First-principles data

- C13H10I2N2O (C2/c, no. 15): r2SCAN+rVV10 average electron effective mass 2.10 mₑ
- EuMgNiH4 (P213): DFT-r2SCAN average electron effective mass 1.30 mₑ
- Mo3S3Se2Te (Cm, no. 8): rev-vdW-DF2 (remark: doubtful) average electron effective mass 0.65 mₑ
- Zn2SiSe4 (I-42d, no. 122): DFT-r2SCAN average electron effective mass 0.37 mₑ
- GaAl4P4As (R3m, no. 160), +1.2% [0001]/[11-20] shear strain: DFT-PBEsol (remark: doubtful) average electron effective mass 0.33 mₑ
- CsNa3Sr4Cl12 (Im-3, no. 204): r2SCAN+rVV10 average electron effective mass 0.44 mₑ
- NbO2I (Pnma, no. 62): r2SCAN+rVV10 average electron effective mass 0.83 mₑ
- CdMgZn3S2Te3 (Cm): DFT-r2SCAN average electron effective mass 0.16 mₑ